DFT results

## orthorhombic Ni₂Ag₆In intermetallic (Immm)
DFT (PBEsol) results
D(E) averaged from about 0.2 eV below to about 0.2 eV above EF: 0.379 states/eV per atom
G_Hill: 38.55 GPa
E_VRH: 105.2 GPa
νH: 0.365
speed of sound (longitudinal, polycrystalline): 4.176 km s⁻¹
S-wave velocity of the polycrystalline material: 1.927 km s⁻¹

## ZrMoCN (R3m), at 3 GPa
DFT (PBEsol) results
D(E) averaged from about 0.2 eV below to about 0.2 eV above EF: 0.359 states/eV per atom
average band velocity magnitude at EF: 5.152 10⁵ m/s

## monoclinic AsGa₃InSb₃ (Cm), at 3 GPa
optB88-vdW results
D(E) averaged from about 0.2 eV below to about 0.2 eV above EF: 0.384 states/eV per atom

## YZnGa (Imm2)
OFR2 results
D(E) averaged from about 0.2 eV below to about 0.2 eV above EF: 0.603 states/eV per atom

## orthorhombic Cd₃MgS₃Se (Pmmm)
DFT-LDA results
D(E) averaged from about 0.2 eV below to about 0.2 eV above EF: 0.125 states/eV per atom

## TaW2Mo2 (I4/mmm)
LDA (VWN) results
D(E) averaged from about 0.2 eV below to about 0.2 eV above EF: 0.390 states/eV per atom

## tetragonal MnNiCu₂ intermetallic (I4/mmm), on the lattice of MnPtCu2
HISS results
D(E) averaged from about 0.2 eV below to about 0.2 eV above EF: 0.271 states/eV per atom
spin polarization around the Fermi energy: -14.71 %
maximum atom-resolved spin moment: 4.398 μB

## monoclinic IrNi₄CuAl₄ intermetallic (Cm), +3% biaxial strain in the (100) plane, other dimensions held
DFT (PBEsol) results
D(E) averaged from about 0.2 eV below to about 0.2 eV above EF: 0.467 states/eV per atom
elastic strain energy: 27.23 meV/atom
direction-averaged in-plane stress σip (positive for tension): 11.27 GPa

## cubic MgTiIrRh intermetallic (F4̄3m)
HSE06 hybrid DFT results
D(E) averaged from about 0.2 eV below to about 0.2 eV above EF: 0.050 states/eV per atom
G_Hill: 117.7 GPa
E_VRH: 296.1 GPa
c11: 360.9 GPa
c12: 126.0 GPa
c44: 117.8 GPa

## hexagonal copper zinc arsenide CuZnAs (P6₃mc), +1.6% biaxial strain in the (11-20) plane
r2SCAN+D4 results
D(E) averaged from about 0.2 eV below to about 0.2 eV above EF: 0.058 states/eV per atom

## hexagonal titanium bismuth sulfide TiBiS₂ (P6̄m2)
WC results
D(E) averaged from about 0.2 eV below to about 0.2 eV above EF: 0.761 states/eV per atom
average band velocity magnitude at EF: 3.977 10⁵ m/s
spin polarization around the Fermi energy: -2.36 %
maximum atom-resolved spin moment: 0.122 μB

## hexagonal zirconium iridium antimonide Zr₆IrSb₂ (P6̄2m), +2.4% biaxial strain in the (0001) plane
vdW-DF-cx results
D(E) averaged from about 0.2 eV below to about 0.2 eV above EF: 0.716 states/eV per atom

## hexagonal YPd₂Mg₃ intermetallic (P6/mmm)
DFT (PBEsol) results
D(E) averaged from about 0.2 eV below to about 0.2 eV above EF: 0.575 states/eV per atom
G_Hill: 35.79 GPa
E_VRH: 92.84 GPa
c11: 110.1 GPa
c12: 50.17 GPa
c13: 56.74 GPa

## tetragonal W₂NbAl₅ intermetallic (I4/mmm)
MS2 results
D(E) averaged from about 0.2 eV below to about 0.2 eV above EF: 0.536 states/eV per atom

## TaAu intermetallic, (101) surface slab, about 8 Å thick ({221} on the underlying cubic axes), with Hg for the outermost Au
v2-sregTM results
D(E) averaged from about 0.2 eV below to about 0.2 eV above EF: 0.722 states/eV per atom

## CaAg2Ge2 (I4/mmm)
r2SCAN meta-GGA results
D(E) averaged from about 0.2 eV below to about 0.2 eV above EF: 0.282 states/eV per atom

## tetragonal barium gold magnesium silicide BaAuMg₂Si (I4mm), on the lattice of BaAuIn2Si
HSEsol results
D(E) averaged from about 0.2 eV below to about 0.2 eV above EF: 0.349 states/eV per atom

## trigonal CSiSn₂ (P3m1), +2% uniaxial strain along [0001]
mBEEF results
D(E) averaged from about 0.2 eV below to about 0.2 eV above EF: 0.128 states/eV per atom
elastic strain energy: 3.924 meV/atom
uniaxial tensile stress (negative in compression): 3.430 GPa

## orthorhombic ordered Hf₁.₅Ti₀.₅N (Amm2)
OFR2 results
D(E) averaged from about 0.2 eV below to about 0.2 eV above EF: 0.437 states/eV per atom

## tetragonal AgSbSn₂ (P4/mmm)
r2SCAN meta-GGA results
D(E) averaged from about 0.2 eV below to about 0.2 eV above EF: 0.527 states/eV per atom
average band velocity magnitude at EF: 9.328 10⁵ m/s

## Sr2Cu2In (Immm)
DFT (PBEsol) results
D(E) averaged from about 0.2 eV below to about 0.2 eV above EF: 0.568 states/eV per atom
G_Hill: 20.94 GPa
E_VRH: 54.12 GPa
direction-averaged Drude plasma frequency: 3.983 eV
direction-averaged ρλ: 17.42 10⁻¹⁶ Ω m²
νH: 0.292

## HfAg8 (I4/mmm)
DFT (PBEsol) results
D(E) averaged from about 0.2 eV below to about 0.2 eV above EF: 0.551 states/eV per atom

## Sc3Sn (P63/mmc)
r2SCAN meta-GGA results
D(E) averaged from about 0.2 eV below to about 0.2 eV above EF: 1.642 states/eV per atom

## NdNi4Cd (F-43m)
LDA+U results
D(E) averaged from about 0.2 eV below to about 0.2 eV above EF: 0.797 states/eV per atom
spin polarization around the Fermi energy: 6.18 %
maximum atom-resolved spin moment: 2.884 μB